DFT results

With DFT-r2SCAN, we obtain for NiAsTe in Pmn21 (on the lattice of NiAsSe) a lowest optical phonon at the zone centre (negative if imaginary) of 96.21 cm⁻¹. Calculations on CuAl2-type iron digermanide (at 6 GPa) with DFT-HSE06 (remark: doubtful) yield a lowest optical phonon at the zone centre (negative if imaginary) of 142.2 cm⁻¹.